DFT results

trigonal BiScRuO₆ [No. 163], (101̄2) facet, 2 O termination above O by DFT-r2SCAN -> scalar surface stress ½ Tr f (positive if tensile) -1.0 N/m
monoclinic Sr₂Sb₂O₂S₃ [No. 12], (001) facet, half a layer of S termination above Sb by DFT-r2SCAN -> scalar surface stress ½ Tr f (positive if tensile) -0.1 N/m
CeCo2Si2 [I4/mmm], (101) surface, ending in Si over Co by DFT-r2SCAN -> scalar surface stress ½ Tr f (positive if tensile) 1.3 N/m
cubic ScRh₂Al [No. 225], (110) facet, ScRh₂Al termination above ScRh₂Al by DFT-r2SCAN -> scalar surface stress ½ Tr f (positive if tensile) 2.8 N/m
Ho2Au2Sn [P42/mnm], (101) surface, ending in Au over Ho by DFT-r2SCAN -> scalar surface stress ½ Tr f (positive if tensile) 0.8 N/m
trigonal YAl₂Ge₂ [No. 164], (101̄2) facet, Ge termination above Al by DFT-r2SCAN -> scalar surface stress ½ Tr f (positive if tensile) 3.2 N/m
orthorhombic Ho₆Co₂Al [No. 71], (011) facet, half a layer of Al termination above Ho by DFT-r2SCAN -> scalar surface stress ½ Tr f (positive if tensile) 1.0 N/m
orthorhombic LaPdAl₂ [No. 63], (100) facet, LaPdAl₂ termination above LaPdAl₂ by DFT-r2SCAN -> scalar surface stress ½ Tr f (positive if tensile) 1.6 N/m
tetragonal MnCo₂Al₃ [No. 123], (100) facet, half a layer of MnCo₂ termination above 3 Al by DFT-r2SCAN -> scalar surface stress ½ Tr f (positive if tensile) 1.7 N/m
Ru2P [Pnma], (001) surface, ending in Ru over P by DFT-r2SCAN -> scalar surface stress ½ Tr f (positive if tensile) -0.4 N/m
Nb3B3C [Cmcm], (001) surface, ending in Nb3B3C over Nb3B3C by DFT-r2SCAN -> scalar surface stress ½ Tr f (positive if tensile) 2.6 N/m
tetragonal YFeSi [No. 129], (001) facet, Y termination above Si by DFT-r2SCAN -> scalar surface stress ½ Tr f (positive if tensile) 1.1 N/m